First-principles data

[DFT-r2SCAN] Al3Ru2 (001) surface (I4/mmm), Al termination above Ru: surface energy = 1.34 J/m2
[DFT-r2SCAN] AgS2 (P2/c): colour CIELAB (L*) = 54, colour CIELAB (a*) = 30, colour CIELAB (b*) = 8, colour CIELAB (C*) = 31
[DFT-r2SCAN] Pd9Ta2Zn (P4/mmm): permittivity at 633 nm (ε1) = 14, permittivity at 633 nm (ε2) = 40
[DFT-r2SCAN] Al2AuPd2 (Cmc21): permittivity at 633 nm (ε1) = -5.2, permittivity at 633 nm (ε2) = 11
[r²SCAN+rVV10] Ba2MgS5Zr (Cmc21): vibrational free energy (50 K) = 34 meV/atom, vibrational free energy (100 K) = 31 meV/atom, vibrational free energy (200 K) = 12 meV/atom, vibrational free energy (298 K) = -16 meV/atom, vibrational free energy (600 K) = -146 meV/atom, vibrational free energy (1000 K) = -377 meV/atom
[DFT-r2SCAN] LaAuIn (P-62m): vibrational free energy (50 K) = 15 meV/atom, vibrational free energy (100 K) = 7 meV/atom, vibrational free energy (200 K) = -24 meV/atom, vibrational free energy (298 K) = -67 meV/atom, vibrational free energy (600 K) = -245 meV/atom, vibrational free energy (1000 K) = -541 meV/atom
[DFT-PBEsol] Fe3Pt (Fm-3m): mean spin polarisation of a current that phonons alone scatter = 92 %, largest spin polarisation along any direction of a current that phonons alone scatter = 92 %, size of the mean spin polarisation of a current that phonons alone scatter = 92 %, phonon-limited resistivity at 300 K along the best direction = 3.67 μΩ cm
[DFT-r2SCAN] CdCl2H2MgO2 (P3m1): lowest optical phonon at the zone centre (negative if imaginary) = 38.81 cm⁻¹